First-principles data

PET-OMAD-S+D3(BJ) (machine-learned potential) gives Al₂Mg₂Se₃Te₂ (P3̄m1, no. 164) (remark: without LO-TO splitting) a highest zone-center phonon of 468 cm-1. r2SCAN+rVV10 predicts that WNb₃Se₂S₆ (Imm2, no. 44) has an elastic constant (C44) of 12.5 GPa, an elastic constant (C55) of 68.0 GPa and an elastic constant (C66) of 12.6 GPa. r2SCAN predicts that BaAuAl₃ intermetallic (Cmcm, no. 63) has an electrons per atom (filled shells, Ba 5p) of 5.9, a band centre from the Fermi level (filled shells, Ba 5p) of -13.29 eV, an electrons per atom (filled shells, Au 5d) of 9.6, a band centre from the Fermi level (filled shells, Au 5d) of -5.22 eV, an electrons per atom (filled shells, Al 3p) of 2.4 and a band centre from the Fermi level (filled shells, Al 3p) of -2.84 eV. r2SCAN+rVV10 gives the potassium barium protactinium telluride K₂BaPaTe₄ (P2/m, no. 10) a mean Bader basin volume (K) of 23.3 Å³, a mean Bader basin volume (Ba) of 28.7 Å³, a mean Bader basin volume (Pa) of 24.3 Å³ and a mean Bader basin volume (Te) of 54.3 Å³. r2SCAN gives the (001) surface plane of V₇Mo₂ intermetallic (C2/m, no. 12) (8.5 Å film) a density of states within about 0.2 eV of the Fermi level of 1.362 states/eV per atom. r2SCAN predicts that PbAl₇Ga₇CdAs₁₆ (C2, no. 5) has a shear modulus of 42 GPa and a Young's modulus of 104 GPa. r2SCAN gives Am₂CrGa₆ intermetallic (Fm3̄m, no. 225) a magnetic moment of 1.14 μB/atom. r2SCAN predicts that PaTcIn intermetallic (C2/m, no. 12) has an absorption of a small sphere in water (400 to 700 nm) of 12 μm²/μm³ and an absorption of a small sphere in water (700 to 1350 nm) of 4.2 μm²/μm³. r2SCAN gives the (001) surface plane of strontium scandium sulfide SrSc₂S₄ (Pnma, no. 62) (S termination above Sr) a tensile surface stress averaged over directions of 0.2 N/m. r2SCAN predicts that the 193Ir Mössbauer parameters of La₃Sc₇Ir₄ intermetallic (C2/m, no. 12) has a mean isomer shift against Ir metal of 2.43 mm/s. r2SCAN+rVV10 gives amorphous C53Si47 at 2.746 g/cm³ (remark: a learned potential made the glass; this method failed its lab check; its conductivities tend to be low) a Allen-Feldman thermal conductivity at 300 K of 1.40 W/(m K) and a thermal diffusivity at 300 K of 0.670 mm²/s. r2SCAN gives ZrTiZn₁₀ intermetallic (C2/m, no. 12) a calculated band gap of 0.00 eV. r2SCAN predicts that B₄PAsSb₂ (R3m, no. 160) (-1% uniaxial strain along [11-20]) has an energy relative to the unstrained cell of 1.271 meV/atom and a uniaxial stress, positive in tension of -2.680 GPa. PBEsol predicts that NiCaCN (P4/nmm, no. 129) has a volume of 10.8 Å³/atom. r2SCAN predicts that Ca₃Au₂ intermetallic (P4/mbm, no. 127) has a daylight through a 10 nm film of 47 %, a width of hyperbolic range of 0.00 eV and a mean interband ε2 from 800 to 2500 nm of 38. r2SCAN gives the hafnium vanadium nitride Hf₄VN₄ (I4/m, no. 87) a nearest neighbours (Hf–N) of 2.17 Å and a nearest neighbours (V–N) of 2.20 Å. r2SCAN and r2SCAN+rVV10 gives the thallium dysprosium telluride TlDyTe₂ (R3̄m, no. 166) a highest polar longitudinal frequency of 161 cm-1. r2SCAN+rVV10 predicts that laitakarite (Bi4Se3) (R-3m) has a mean Bader charge (Bi) of 0.58 e and a mean Bader charge (Se) of -0.77 e. LDA gives Cu6Ga2N (Fm-3m) (remark: doubtful) a density of states within about 0.2 eV of the Fermi level of 0.391 states/eV per atom. r2SCAN shifted to the HSE06 gap gives Na₂ThP₂O₈ (C2/c, no. 15) a refractive index at 589 nm (at 17° from a) of 1.69, a refractive index at 589 nm (at 38° from c) of 1.70 and a refractive index at 589 nm (along b) of 1.70. r2SCAN+rVV10 predicts that CsTlNpSe3 (P21/m) has an energy above hull of 0.0 meV/atom, a cohesive energy of 4.04 eV/atom, a density of 6.80 g/cm³ and a formation energy with spin-orbit coupling of -1.324 eV/atom. r2SCAN+rVV10 gives the rutile-type TiO₂(101)/Cr(110) interface (remark: this method failed a lab check: a work of adhesion's change between two substrates) a work of separation of 2.36 J/m², a work of adhesion (at most twice the metal's surface energy) of 2.36 J/m² and a contact angle of 104 degrees. r2SCAN predicts that Pt₂GaAl₃ intermetallic (Pmc2₁, no. 26) has a states at the Fermi level of 0.31 per eV per atom. Boltzmann equation in r2SCAN predicts that the rubidium lanthanum oxide RbLaO₂ (R3̄m, no. 166) has a share of the lattice thermal conductivity that is tunnelling between modes at 300 K by the Boltzmann equation in r2SCAN of 3.64 %, a ratio of the best direction's lattice thermal conductivity to the worst's at 300 K by the Boltzmann equation in r2SCAN of 2.31, a lattice thermal conductivity in r2SCAN at 300 K in the worst direction of 2.36 W/(m K), a mean width of the phonons, as a share of their frequency, at 300 K by the Boltzmann equation in r2SCAN of 3.16 % and a mean lattice thermal conductivity at 300 K by the Boltzmann equation in r2SCAN of 4.42 W/(m K).